Calculated properties

Within revPBE, luzonite-type Ga0.75In0.25N is found to have a volume of the unit cell of 105.5 Å³ and a number of atoms in the cell of 8.
Within SOGGA, BiF6Fr in R-3, No. 148 is found to have a unit cell volume (hexagonal axes) of 473.4 Å³ and a number of formula units Z of 3.
LaNbO4 in I4_1/amd, No. 141 was studied in SCAN, where its conventional cell volume equals 392.1 Å³, its number of formula units Z equals 4 and its volume per atom equals 16.34 Å³.
AcCsO2 in P4/nmm, No. 129 was studied in r2SCAN+rVV10, where its conventional cell volume (Z = 2) equals 206.8 Å³.
Within HSE06, CaCl6SbTl in P312, No. 149 is found to have a unit cell volume of 303.0 Å³, a number of formula units Z of 1 and a volume per atom of 33.67 Å³.
Within PBEsol, CrPt2Rh3 in Cm, No. 8 is found to have a cell volume of 164.0 Å³ and a number of formula units Z of 2.
FeMn2Pt3 in P3m1, No. 156 was studied in PBEsol (remark: not the ground state), where its conventional cell volume (Z = 1) equals 84.20 Å³.
Within r2SCAN, CsLa24O36 in C2/m, No. 12 is found to have a unit-cell volume (122 atoms) of 2344 Å³.
AsRhSe in P2_13, No. 198 was studied in SCAN0, where its volume of the unit cell (Z = 4) equals 205.2 Å³ and its volume per atom equals 17.10 Å³.
O6ReSr2W in Fm-3m, No. 225 was studied in PBEsol, where its unit cell volume equals 498.2 Å³ and its number of formula units Z equals 4.
MgRhZr in P4/nmm, No. 129 was studied in r2SCAN, where its unit cell volume (Z = 2) equals 109.1 Å³.
Within r2SCAN+rVV10, CaCo2Si3 in Cmcm, No. 63 is found to have a cell volume of 338.9 Å³ and a number of formula units Z of 4.
AlBIr3Y in P6_3/mmc, No. 194 was studied in PBEsol, where its unit-cell volume equals 180.9 Å³, its number of formula units Z equals 2 and its volume per atom equals 15.08 Å³.
Within r2SCAN, Hf14NbO32Zr in P1, No. 1 is found to have a cell volume of 553.4 Å³ and a number of atoms in the cell of 48.
Within r2SCAN, In8V7O28(NO4) in Cmm2 is found to have a cell volume of 1271 Å³ and a number of atoms in the cell of 96.
CsSmCdSe3 in Cmcm was studied in r2SCAN, where its unit cell volume equals 791.3 Å³ and its number of atoms in the cell equals 24.
Sc3Mn3Ge2Si in P-62m was studied in r2SCAN, where its volume of the unit cell (9 atoms) equals 152.0 Å³.
Ni2Rh3 in P2_1/m, No. 11 was studied in r2SCAN, where its cell volume (Z = 2) equals 128.5 Å³ and its volume per atom equals 12.85 Å³.
C15 Cr2Zr in Fd-3m was studied in PBEsol, where its unit cell volume equals 350.5 Å³ and its number of formula units Z equals 8.
IrLi in P-6m2, No. 187 was studied in LDA, where its unit cell volume (Z = 1) equals 25.48 Å³.
TaPt7 in C2/m was studied in r2SCAN, where its unit cell volume equals 247.4 Å³ and its number of formula units Z equals 2.
Within r2SCAN, GeLaRu in P4/nmm, No. 129 is found to have a conventional cell volume of 133.2 Å³, a number of formula units Z of 2 and a volume per atom of 22.20 Å³.
BaV4O9 in Pmmn was studied in PBEsol, where its cell volume V (Z = 2) equals 328.1 Å³.
Sc4IrAu3 in P4/mmm was studied in r2SCAN, where its conventional cell volume (Z = 1) equals 149.2 Å³.